Simulation summary

SrScAgSSe2 [Cmcm] | hybrid DFT (HSE06) | volume 23 A^3/atom
tetragonal Nb3Tc4Ga2 [I4/mmm, tetragonal] | DFT (PBEsol) | volume 15 A^3/atom
tetragonal HfPd2 [I4/mmm, tetragonal] | DFT (r2SCAN) | volume 17 A^3/atom
monoclinic Ag3LaGa2O6 [C2/m, monoclinic], uniaxially strained by +1% along [100] | DFT (PBEsol) | volume 14 A^3/atom
orthorhombic Sr3Al [Pnma, orthorhombic] | DFT (r2SCAN) | volume 44 A^3/atom
Hf2Zr3MoN6 [P-62m] | SevenNet-l3i5 (machine-learned potential) | volume 12 A^3/atom
trigonal Ag2MgO2 [P-3m1, trigonal] | DFT (r2SCAN) | volume 12 A^3/atom
cubic NbFeRuGa [F-43m, cubic] | DFT (r2SCAN) | volume 14 A^3/atom
trigonal Hf3NbAl2C2 [P3m1, trigonal] | DFT (r2SCAN) | volume 16 A^3/atom
monoclinic SrAg2MgF6 [P2_1/c, monoclinic] | DFT (r2SCAN) | volume 14 A^3/atom
orthorhombic Hg3GeS2Se2 [Cmmm, orthorhombic] | DFT (r2SCAN) | volume 22 A^3/atom
RhIrAl [Fmmm] | DFT (PBEsol) | volume 15 A^3/atom